First-principles data

copper magnesium niobium oxide CuMg30NbO32 in P4/mmm by DFT (r2SCAN) => energy above the convex hull 87 meV per atom, E_coh 5.22 eV/atom, crystallographic density D_x 3.84 g/cm3
CaMgAgAuZn in C2221 by DFT (r2SCAN) => V/N 21.1 Å³/atom
strontium aluminum hydride Sr2AlH7 in C2/c by DFT (r2SCAN) => EFG V_zz (Al) 0.83 ×10²¹ V/m², EFG asymmetry parameter η at the Al site 0.51, magnitude of the Al quadrupole coupling constant 2.94 MHz, highest nuclear quadrupole resonance frequency of aluminum 0.844 MHz
LiZrGa2 in P4/mmm, (111) surface by DFT (r2SCAN) => specific surface energy 1.51 J/m2
BSb in F-43m by B3LYP => calculated E_g (direct) 3.55 eV
intermetallic Cu4Au4Sn in I4/m by DFT (r2SCAN) => 5p orbital population per Sn atom (occupied states) 2.9, centre of gravity of the occupied Sn 5p states with respect to the Fermi energy -4.01 eV
Ra2Ca2Bi2O in I4/mmm by r2SCAN+rVV10 => single-crystal elastic constant C11 72.4 GPa, single-crystal elastic constant C12 32.7 GPa, single-crystal elastic constant C13 18.6 GPa, single-crystal elastic constant C33 67.3 GPa, single-crystal elastic constant C44 17.3 GPa, single-crystal elastic constant C66 53.1 GPa
intermetallic TaMoFe in P4/nmm by DFT (r2SCAN) => PDOS(E_F) of tantalum 5d orbitals per eV per atom of Ta 0.47, PDOS(E_F) of molybdenum 4d orbitals per eV per atom of Mo 0.34, PDOS(E_F) of iron 3d orbitals per eV per atom of Fe 0.45
C11H17N3O4S in P-1 by r2SCAN+rVV10 => energy above the convex hull 241 meV per atom, E_coh 4.51 eV/atom, crystallographic density D_x 1.46 g/cm3
strontium copper oxide SrCu2O2 in I41/amd by DFT (r2SCAN) => wavenumber of the lowest-lying optical phonon at the Brillouin zone centre (negative if imaginary) 49.69 cm^-1, average lattice thermal conductivity at 300 K 2.860 W m⁻¹ K⁻¹, basal-plane (⊥ c) lattice thermal conductivity at T = 300 K 2.684 W m⁻¹ K⁻¹, c-axis lattice thermal conductivity at 300 K 3.213 W m⁻¹ K⁻¹, κ_l,avg (300 K, no isotope scattering) 2.875 W m⁻¹ K⁻¹
CaPdPt2O6 in Cmmm, (001) surface, ending in half a plane of Pt2O2 over CaPdO4, from the bulk band edges by DFT (r2SCAN) => surface ionization potential (IP) 6.11 eV
TaNi6Zn in P4/mmm by DFT (r2SCAN) => magnetic moment per atom 0.07 μB per atom
intermetallic Mg3ZrCu8 in P3m1, Cu-site Zn (Zn_Cu) (site 1 of 4), 1-in-24 replacement by DFT (LDA) (remark: doubtful: it includes the strain energy of another functional's geometry) => substitution energy E_sub -0.27 eV
film of orthorhombic PbZrO3(100) on cubic AgI(110) by r2SCAN+rVV10 => work of separation 0.396 J/m2, shortest nearest-neighbour distance across the interface 2.31 Å, interface dipole barrier -0.974 eV
C16H18N2O in P-1 by r2SCAN+rVV10 => effective mass of holes in the a direction 17 m₀
Ba2TeSe2 in I4/mmm by r2SCAN+rVV10 and r2SCAN => electron Fröhlich coupling constant 1.76, electron polaron binding energy 36 meV, polaron mass for electrons 0.58 m₀, dimensionless Fröhlich hole–phonon coupling constant 2.12, polaron binding energy E_p (holes) 45 meV, effective mass of the hole polaron 1.1 m₀
Cs3Tl3GeBr8 in R-3m by r2SCAN+rVV10 => effective mass of electrons 0.64 m₀
AuHf8C4PBr7 in Cm by DFT (r2SCAN) => magnetic moment per atom 0.00 μB per atom
CaZr2MoIn2 in P4/mmm by DFT (PBEsol) => V/N 22.0 Å³/atom
Ca3Mg2Ni13 in R-3m by DFT (r2SCAN) => 3d orbital population per Ni atom (occupied states) 8.9, centre of gravity of the occupied Ni 3d states with respect to the Fermi energy -1.82 eV
PtS2 in P63mc, +1.6% biaxial strain in the (0001) plane by LDA (VWN) => calculated lowest direct bandgap 0.903 eV
InSbSe in P3m1, (0001)-oriented surface by r2SCAN+rVV10 => specific surface energy 0.13 J/m2
Fe in P6/mmm by SCAN+rVV10 => density of states within about 0.2 eV of the Fermi energy 1.130 states/eV per atom, average electron speed at the Fermi level 2.474 10⁵ m/s, largest local magnetic moment (spin contribution) 2.647 Bohr magnetons [expt.: Fe (fcc, Fm-3m): ordered moment = 0.7 μB (for Fe, metastable fcc phase)]
ScPd2Ga in Fm-3m by DFT (r2SCAN) => mean Sc Bader volume 9.9 Å^3, mean Pd Bader volume 19.5 Å^3, mean Ga Bader volume 14.6 Å^3